Calculations on LaFAt2 (R3m) with PET-MAD-S 1.6+D3(BJ) (machine-learned potential) yield a volume of the unit cell (hexagonal axes) of 388.6 Å³ and a number of atoms in the cell of 12. With DFT (PBEsol), we obtain for TaV3Sn4 (Amm2) a conventional cell volume of 313.0 Å³, a number of atoms in the cell of 16 and a volume per atom of 19.56 Å³. Calculations on barium hexafluorotitanate (R-3m) with r2SCAN meta-GGA yield a cell volume (hexagonal axes) of 343.2 Å³ and a number of formula units Z of 3. With r2SCAN meta-GGA, we obtain for tungsten phosphide (P-6m2) a cell volume V of 28.94 Å³, a number of atoms in the cell of 2 and a volume per atom of 14.47 Å³.